When CsAuSe3 (C2/c) is calculated with r²SCAN+rVV10, the root-mean-square displacement of Cs along one axis at 298 K is 0.198 Å, the root-mean-square displacement of Au along one axis at 298 K is 0.157 Å and the root-mean-square displacement of Se along one axis at 298 K is 0.166 Å.

When Gd4Zr3O12 (P1) is calculated with r2SCAN, the root-mean-square displacement of Gd along one axis at 298 K is 0.065 Å, the root-mean-square displacement of Zr along one axis at 298 K is 0.063 Å and the root-mean-square displacement of O along one axis at 298 K is 0.079 Å.

When SrCaMgAsP (Cmc21) is calculated with r²SCAN+rVV10, the root-mean-square displacement of Sr along one axis at 298 K is 0.108 Å, the root-mean-square displacement of Ca along one axis at 298 K is 0.096 Å, the root-mean-square displacement of Mg along one axis at 298 K is 0.097 Å, the root-mean-square displacement of As along one axis at 298 K is 0.096 Å and the root-mean-square displacement of P along one axis at 298 K is 0.087 Å.

When HgAsO3 (P-31m) is calculated with r2SCAN, the root-mean-square displacement of Hg along one axis at 298 K is 0.144 Å, the root-mean-square displacement of As along one axis at 298 K is 0.070 Å and the root-mean-square displacement of O along one axis at 298 K is 0.083 Å.

We ran r2SCAN on KYP2O7 (P21/c) and found that its root-mean-square displacement of K along one axis at 298 K is 0.178 Å, its root-mean-square displacement of Y along one axis at 298 K is 0.089 Å, its root-mean-square displacement of P along one axis at 298 K is 0.096 Å and its root-mean-square displacement of O along one axis at 298 K is 0.133 Å.

We ran r2SCAN on Ca4TaN4 (P-1) and found that its root-mean-square displacement of Ca along one axis at 298 K is 0.089 Å, its root-mean-square displacement of Ta along one axis at 298 K is 0.066 Å and its root-mean-square displacement of N along one axis at 298 K is 0.092 Å.

We ran r²SCAN+U on MgV2O4 (Cm) and found that its root-mean-square displacement of Mg along one axis at 298 K is 0.071 Å, its root-mean-square displacement of V along one axis at 298 K is 0.064 Å and its root-mean-square displacement of O along one axis at 298 K is 0.074 Å.

When orthorhombic SrSnO3 (Pnma) is calculated with r2SCAN, the root-mean-square displacement of Sr along one axis at 298 K is 0.082 Å, the root-mean-square displacement of Sn along one axis at 298 K is 0.053 Å and the root-mean-square displacement of O along one axis at 298 K is 0.087 Å.

When ZnCo2SbO6 (P1) is calculated with r²SCAN+U, the root-mean-square displacement of Zn along one axis at 298 K is 0.083 Å, the root-mean-square displacement of Co along one axis at 298 K is 0.069 Å, the root-mean-square displacement of Sb along one axis at 298 K is 0.061 Å and the root-mean-square displacement of O along one axis at 298 K is 0.078 Å.

When CaGeO3 wollastonite (P-1) is calculated with r2SCAN, the root-mean-square displacement of Ca along one axis at 298 K is 0.085 Å, the root-mean-square displacement of Ge along one axis at 298 K is 0.074 Å and the root-mean-square displacement of O along one axis at 298 K is 0.105 Å.

We ran r²SCAN+U+rVV10 on C4H8MnN2O6 (C2/c) and found that its root-mean-square displacement of N along one axis at 298 K is 0.187 Å, its root-mean-square displacement of H along one axis at 298 K is 0.245 Å, its root-mean-square displacement of Mn along one axis at 298 K is 0.129 Å, its root-mean-square displacement of C along one axis at 298 K is 0.161 Å and its root-mean-square displacement of O along one axis at 298 K is 0.168 Å.

When BaAl2Se2S2 (Cccm) is calculated with r²SCAN+rVV10, the root-mean-square displacement of Ba along one axis at 298 K is 0.117 Å, the root-mean-square displacement of Al along one axis at 298 K is 0.104 Å, the root-mean-square displacement of Se along one axis at 298 K is 0.109 Å and the root-mean-square displacement of S along one axis at 298 K is 0.109 Å.

We ran r²SCAN+U on Ba3CoRu2O9 (P-3m1) and found that its root-mean-square displacement of Ba along one axis at 298 K is 0.073 Å, its root-mean-square displacement of Co along one axis at 298 K is 0.069 Å, its root-mean-square displacement of Ru along one axis at 298 K is 0.053 Å and its root-mean-square displacement of O along one axis at 298 K is 0.081 Å.

When NbIrS4 (Pmn21) is calculated with r²SCAN+rVV10, the root-mean-square displacement of Ir along one axis at 298 K is 0.067 Å, the root-mean-square displacement of Nb along one axis at 298 K is 0.080 Å and the root-mean-square displacement of S along one axis at 298 K is 0.081 Å.

When RuBr3 (P63/mcm) is calculated with r²SCAN+rVV10, the root-mean-square displacement of Ru along one axis at 298 K is 0.116 Å and the root-mean-square displacement of Br along one axis at 298 K is 0.136 Å.

When SrMgCr(PO4)2 (P-1) is calculated with r²SCAN+U, the root-mean-square displacement of Sr along one axis at 298 K is 0.090 Å, the root-mean-square displacement of Mg along one axis at 298 K is 0.092 Å, the root-mean-square displacement of Cr along one axis at 298 K is 0.076 Å, the root-mean-square displacement of P along one axis at 298 K is 0.069 Å and the root-mean-square displacement of O along one axis at 298 K is 0.092 Å.

We ran r2SCAN on Ba3Sc2H2O5 (I4/mmm) and found that its root-mean-square displacement of Ba along one axis at 298 K is 0.087 Å, its root-mean-square displacement of Sc along one axis at 298 K is 0.070 Å, its root-mean-square displacement of O along one axis at 298 K is 0.096 Å and its root-mean-square displacement of H along one axis at 298 K is 0.179 Å.

When CuAl5Se8 (F-43m) is calculated with r2SCAN, the root-mean-square displacement of Cu along one axis at 298 K is 0.110 Å, the root-mean-square displacement of Al along one axis at 298 K is 0.095 Å and the root-mean-square displacement of Se along one axis at 298 K is 0.084 Å.

When ZnIn2SnAs4 (I-42m) is calculated with r²SCAN+rVV10, the root-mean-square displacement of Zn along one axis at 298 K is 0.116 Å, the root-mean-square displacement of In along one axis at 298 K is 0.108 Å, the root-mean-square displacement of Sn along one axis at 298 K is 0.099 Å and the root-mean-square displacement of As along one axis at 298 K is 0.099 Å.

We ran r2SCAN on Sr2CaF6 (Immm) and found that its root-mean-square displacement of Sr along one axis at 298 K is 0.081 Å, its root-mean-square displacement of Ca along one axis at 298 K is 0.085 Å and its root-mean-square displacement of F along one axis at 298 K is 0.100 Å.

When double perovskite Cs2NaTbCl6 is calculated with r²SCAN+rVV10, the root-mean-square displacement of Cs along one axis at 298 K is 0.173 Å, the root-mean-square displacement of Na along one axis at 298 K is 0.128 Å, the root-mean-square displacement of Tb along one axis at 298 K is 0.108 Å and the root-mean-square displacement of Cl along one axis at 298 K is 0.190 Å.

We ran r²SCAN+rVV10 on AgCuAl2Te4 (I-4) and found that its root-mean-square displacement of Ag along one axis at 298 K is 0.152 Å, its root-mean-square displacement of Cu along one axis at 298 K is 0.139 Å, its root-mean-square displacement of Al along one axis at 298 K is 0.112 Å and its root-mean-square displacement of Te along one axis at 298 K is 0.110 Å.

We ran r2SCAN on Sc3TlB (Pm-3m) and found that its root-mean-square displacement of Sc along one axis at 298 K is 0.097 Å, its root-mean-square displacement of Tl along one axis at 298 K is 0.099 Å and its root-mean-square displacement of B along one axis at 298 K is 0.075 Å.

When LaAl(BO3)2 (R-3) is calculated with r2SCAN, the root-mean-square displacement of La along one axis at 298 K is 0.090 Å, the root-mean-square displacement of Al along one axis at 298 K is 0.069 Å, the root-mean-square displacement of B along one axis at 298 K is 0.075 Å and the root-mean-square displacement of O along one axis at 298 K is 0.091 Å.

We ran r2SCAN on ZnP2S6 (C2/c) and found that its root-mean-square displacement of Zn along one axis at 298 K is 0.128 Å, its root-mean-square displacement of P along one axis at 298 K is 0.096 Å and its root-mean-square displacement of S along one axis at 298 K is 0.121 Å.

We ran r2SCAN on BaMgAsF (P4/nmm) and found that its root-mean-square displacement of Ba along one axis at 298 K is 0.100 Å, its root-mean-square displacement of Mg along one axis at 298 K is 0.097 Å, its root-mean-square displacement of As along one axis at 298 K is 0.092 Å and its root-mean-square displacement of F along one axis at 298 K is 0.114 Å.

When PrCuAl3 (I4mm) is calculated with r2SCAN, the root-mean-square displacement of Pr along one axis at 298 K is 0.073 Å, the root-mean-square displacement of Cu along one axis at 298 K is 0.086 Å and the root-mean-square displacement of Al along one axis at 298 K is 0.085 Å.

When PbSnTe2 (R-3m) is calculated with r²SCAN+rVV10, the root-mean-square displacement of Pb along one axis at 298 K is 0.137 Å, the root-mean-square displacement of Sn along one axis at 298 K is 0.139 Å and the root-mean-square displacement of Te along one axis at 298 K is 0.106 Å.

When ZnV2O6 (P-1) is calculated with r2SCAN, the root-mean-square displacement of Zn along one axis at 298 K is 0.087 Å, the root-mean-square displacement of V along one axis at 298 K is 0.071 Å and the root-mean-square displacement of O along one axis at 298 K is 0.090 Å.

When ScV2Ga4 (I4/mmm) is calculated with r2SCAN, the root-mean-square displacement of Sc along one axis at 298 K is 0.085 Å, the root-mean-square displacement of V along one axis at 298 K is 0.064 Å and the root-mean-square displacement of Ga along one axis at 298 K is 0.078 Å.

We ran r²SCAN+rVV10 on BiInS3 (Pnma) and found that its root-mean-square displacement of Bi along one axis at 298 K is 0.116 Å, its root-mean-square displacement of In along one axis at 298 K is 0.108 Å and its root-mean-square displacement of S along one axis at 298 K is 0.103 Å.

When MgScMoO4 (Imma) is calculated with r²SCAN+U, the root-mean-square displacement of Mg along one axis at 298 K is 0.072 Å, the root-mean-square displacement of Sc along one axis at 298 K is 0.066 Å, the root-mean-square displacement of Mo along one axis at 298 K is 0.060 Å and the root-mean-square displacement of O along one axis at 298 K is 0.072 Å.